Calculated properties

Calculations on Na<sub>3</sub>USn<sub>2</sub>S<sub>6</sub> (C2/m) with HSE yield a calculated band gap of 1.58 eV.
Calculations on TlHgSbS3 (P21/m) with r²SCAN+rVV10 shifted to the HSE06 gap yield a calculated absorption edge offset above E<sub>g</sub> of 0.43 eV, a photon energy hν at the 10 per micron onset of direct absorption of 2.08 eV, a 589 nm absorption coefficient due to k-conserving transitions of 11 per μm and a theoretical maximum power conversion efficiency of a 0.5 μm thick solar cell from direct absorption of 19.6 %.
Calculations on Zr<sub>2</sub>Ti<sub>2</sub>BiSb (I4mm) with LDA (remark: doubtful: it includes the strain energy of another functional's geometry) yield a formation energy per atom of -0.50 eV atom⁻¹.
With r²SCAN+U, we obtain for Y3VO6 (R-3) (at 600 K) a lattice contribution to the thermal conductivity along a within one grain of size 100 nm of 2.4 W/(m K), a κ<sub>L</sub> ∥ b (within one 100 nm grain) of 2.4 W/(m K) and a κ<sub>L</sub> ∥ c (within one 100 nm grain) of 2.1 W/(m K).